DFT results

With vdW-DF3-opt2, we obtain for tetragonal ScTiSi (space group No. 129) a unit cell volume (Z = 2) of 106.8 Å³ and a volume per atom of 17.80 Å³.

With PET-OMat-S (machine-learned potential), we obtain for InBi (space group Pmmn) a unit cell volume of 121.6 Å³ and a number of atoms in the cell of 4.

With DFT-r2SCAN, we obtain for tetragonal Zr5Co4Ni (space group No. 123) a unit cell volume of 164.9 Å³ and a number of atoms in the cell of 10.

Calculations on tetragonal Cu6TaVTe8 (space group No. 115) with DFT-r2SCAN yield a volume of the conventional unit cell (16 atoms) of 418.1 Å³.

Calculations on In3Ga4P6As (space group Cm) with DFT-r2SCAN yield a volume of the unit cell of 639.7 Å³ and a number of formula units Z of 2.

Calculations on orthorhombic YRu2SiC (space group No. 63) with r²SCAN+rVV10 yield a cell volume V of 296.8 Å³, a number of formula units Z of 4 and a volume per atom of 14.84 Å³.

Calculations on hexagonal Ni2Ge (dinickel germanide) (space group No. 194) with DFT-PBE yield a unit-cell volume (6 atoms) of 71.72 Å³ and a volume per atom of 11.95 Å³.

With HISS, we obtain for monoclinic Zn (zinc) (space group No. 12) a volume of the conventional unit cell of 90.16 Å³, a number of atoms in the cell of 6 and a volume per atom of 15.03 Å³.

With DFT (LDA), we obtain for rhombohedral Ge2BiSbTe5 (space group No. 160) a unit cell volume (hexagonal axes) of 803.7 Å³ and a number of atoms in the cell of 27.

Calculations on tetragonal MgVIr4Ga2 (space group No. 123) with DFT-PBEsol yield a conventional cell volume of 110.7 Å³, a number of atoms in the cell of 8 and a volume per atom of 13.83 Å³.

Calculations on orthorhombic AgHgGaSe3 (space group No. 20) with DFT-r2SCAN yield a volume of the unit cell of 623.5 Å³ and a number of formula units Z of 4.

Calculations on trigonal Hg5ZnSTe5 (space group No. 156) with r²SCAN+SOC yield a unit-cell volume (12 atoms) of 389.1 Å³.

With SOGGA, we obtain for LiCaRuGa3 (space group R3m) a unit-cell volume (hexagonal axes) of 307.7 Å³ and a number of formula units Z of 3.

Calculations on trigonal PbCd2STe2 (space group No. 156) with MACE-MPA-0 (machine-learned potential) yield a unit cell volume of 221.2 Å³, a number of formula units Z of 1 and a volume per atom of 36.87 Å³.

Calculations on Cd3SnSe5 (space group C222) with r²SCAN+rVV10 yield a cell volume V (Z = 4) of 1036 Å³ and a volume per atom of 28.77 Å³.

With rVV10, we obtain for triclinic C6H3F5O3Se (space group No. 2) a unit cell volume of 407.9 Å³ and a number of formula units Z of 2.